Computed values

Within DFT-r2SCAN, InGa2AlAs4 [C2/m] is found to have a volume of the conventional unit cell of 319.8 Å³ and a number of formula units Z of 2. Within DFT-PBEsol, PtTi3Si4 [Pm] is found to have a cell volume (8 atoms) of 115.8 Å³ and a volume per atom of 14.47 Å³. HgAg2GeTe3S [Cm] was studied in HSE06+D3, where its unit cell volume equals 447.8 Å³ and its number of atoms in the cell equals 16. Within DFT-PBE, Ru2LaNaO6 [Fm-3m] is found to have a cell volume V of 482.9 Å³, a number of formula units Z of 4 and a volume per atom of 12.07 Å³. Within LAK, Al3Be7Mg7Si16P31 [P1] is found to have a unit-cell volume (64 atoms) of 1228 Å³. AgMgF4 [P21/c] was studied in DFT-HSE06, where its unit cell volume (Z = 2) equals 151.6 Å³. Within PBE0, rock-salt ScN [Fm-3m] is found to have a unit cell volume (Z = 4) of 90.40 Å³ and a volume per atom of 11.30 Å³. SnZrSr2O6 [P4/mcc] was studied in MACE-MPA-0 (machine-learned potential), where its volume of the unit cell (20 atoms) equals 281.4 Å³.